Simulation summary

CrCo (space group #62) by r2SCAN meta-GGA => D(E) averaged from about 0.2 eV below to about 0.2 eV above E_F 1.143 states/eV per atom, ΔE relative to P4/mmm 66.33 meV per atom
GaAs (space group #129) by rVV10 => lowest optical phonon frequency at Γ (imaginary shown as negative) 61.80 1/cm
KNiFe(PO4)2 (space group #14) by r2SCAN+U => electron density-of-states effective mass 14 m₀, conduction band effective density of states N_c at 300 K 1.3e+21 cm⁻³, energy difference from the first conduction band to the next with the same spin 0.00 eV, energy distance to the bottom of the conduction band of opposite spin 1.50 eV, hole effective mass 7.0 m₀, valence-band density-of-states effective mass 4.5 m₀
NiHf4S8 (space group #12) by r2SCAN meta-GGA => absolute value of the spin moment μ_S at the Ni site (SOC included) 0.71 μB